Computed values

## Cs₂SrZn₂Se₃S (space group Cm, No. 8)
PET-OMat-S (machine-learned potential) results
volume of the unit cell: 570.9 Å³
number of atoms in the cell: 18

## RbPdInCl6 (space group P312)
r²SCAN+rVV10 results
volume of the unit cell (Z = 1): 266.1 Å³

## Sc₄Pt₃Zn (space group P4/mmm, No. 123)
MACE-MPA-0 (machine-learned potential) results
volume of the unit cell: 144.3 Å³
number of atoms in the cell: 8

## HgCdS2 (space group P63mc)
LDA results
volume of the unit cell: 197.4 Å³
number of atoms in the cell: 8

## lithium aluminum ditelluride (LiAlTe₂) (space group Pna2₁, No. 33)
r²SCAN+rVV10 results
volume of the unit cell: 476.0 Å³
number of formula units Z: 4

## PdPt₂Bi₂ (space group R-3m, No. 166)
PBEsol results
volume of the unit cell (hexagonal axes, Z = 3): 313.5 Å³

## Hf₂CN (space group P4/mmm, No. 123)
SevenNet-0 (machine-learned potential) results
volume of the unit cell: 48.40 Å³
number of atoms in the cell: 4
volume per atom: 12.10 Å³

## BiMnO₄ (space group I4₁md, No. 109)
r²SCAN+U results
volume of the unit cell: 293.5 Å³
number of formula units Z: 4
volume per atom: 12.23 Å³

## Na₂PbNiO₄ (space group C2/c, No. 15)
r2SCAN results
volume of the unit cell (32 atoms): 376.0 Å³
volume per atom: 11.75 Å³

## Ti5AgIn4 (space group P4/mmm)
SOGGA results
volume of the unit cell (10 atoms): 178.7 Å³
volume per atom: 17.87 Å³

## Ca2CoAlO6 (space group C2/m)
SevenNet-0 (machine-learned potential) results
volume of the unit cell: 212.2 Å³
number of atoms in the cell: 20

## Sn₂In₂STe₄ (space group P-3m1, No. 164)
LDA results
volume of the unit cell: 256.5 Å³
number of atoms in the cell: 9

## zinc-blende gallium mononitride
vdW-DF-cx results
volume of the unit cell (Z = 4): 93.26 Å³
volume per atom: 11.66 Å³

## cadmium hydroxide fluoride (Cd(OH)F) (space group P-3m1, No. 164)
r²SCAN+rVV10 results
volume of the unit cell (Z = 2): 90.08 Å³

## Mn₂PAsS₆ (space group Cm, No. 8)
rev-vdW-DF2 results
volume of the unit cell: 400.7 Å³
number of atoms in the cell: 20

## Cs₂NiF₄ (space group I4/mmm, No. 139)
r²SCAN+rVV10 results
volume of the unit cell: 250.4 Å³
number of atoms in the cell: 14